At the r2SCAN level, Ir₂Ni [C2/m] shows a shear modulus of 125 GPa, a tensile modulus of 331 GPa, a Poisson ratio of 0.32, a mass density of 18.6 g/cc, a bulk modulus (K) of 305 GPa and an A_U of 0.39.

According to r²SCAN+U, F₆MgMn₂ [R3̄] has a shear modulus of 14.2 GPa, a tensile modulus of 33.9 GPa, a Poisson ratio of 0.20, a mass density of 3.05 g/cc, a bulk modulus (K) of 18.6 GPa and an A_U of 3.2.

At the r2SCAN level, rhombohedral chromium sesquiselenide shows a shear modulus of 42.6 GPa, a tensile modulus of 104 GPa, a Poisson ratio of 0.22, a mass density of 5.53 g/cc, a bulk modulus (K) of 61.9 GPa and an A_U of 0.11. In experiments on Cr2Se3 (M (monoclinic, I2/m), C2/m), the density is 5.8 g/cm³.

According to r2SCAN, Mg7Rh3 [C2/m] has a shear modulus of 32.2 GPa, a tensile modulus of 84.4 GPa, a Poisson ratio of 0.31, a mass density of 4.66 g/cc, a bulk modulus (K) of 74.0 GPa and an A_U of 1.7.

At the r2SCAN level, Ba₂O₆ReSc [Fm3̄m] shows a shear modulus of 86 GPa and a tensile modulus of 219 GPa.

At the r2SCAN level, Y2CoCuC [P4/mmm] shows a shear modulus of 58.7 GPa, a tensile modulus of 149 GPa, a Poisson ratio of 0.27, a mass density of 5.91 g/cc, a bulk modulus (K) of 105 GPa and an A_U of 1.5.

According to r²SCAN+rVV10, C₃H₁₀ClN₃S [P1̄] has a shear modulus of 8.2 GPa, a tensile modulus of 21.5 GPa, a Poisson ratio of 0.31, a mass density of 1.49 g/cc, a bulk modulus (K) of 17.8 GPa and an A_U of 1.7.

At the r2SCAN level, AuMg₄Pd₂Pt [R3̄m] shows a shear modulus of 27.0 GPa, a tensile modulus of 74.9 GPa, a Poisson ratio of 0.38, a mass density of 9.07 g/cc, a bulk modulus (K) of 108 GPa and an A_U of 11.

According to r²SCAN+U, AgBaCoF₆ [P1] has a shear modulus of 20.4 GPa, a tensile modulus of 52.5 GPa, a Poisson ratio of 0.29, a mass density of 5.61 g/cc, a bulk modulus (K) of 38.7 GPa and an A_U of 0.62.

At the r2SCAN level, Ag₂BSe₄Sr [I222] shows a shear modulus of 22.5 GPa, a tensile modulus of 59.6 GPa, a Poisson ratio of 0.32, a mass density of 5.83 g/cc, a bulk modulus (K) of 53.4 GPa and an A_U of 0.39.

According to r2SCAN, IrO₇Y₃ [P2₁/m] has a shear modulus of 82.3 GPa, a tensile modulus of 210 GPa, a Poisson ratio of 0.28, a mass density of 6.76 g/cc, a bulk modulus (K) of 151 GPa and an A_U of 0.29.

At the r2SCAN level, Lu5Y6CuO18 [Cm] shows a shear modulus of 66 GPa and a tensile modulus of 172 GPa.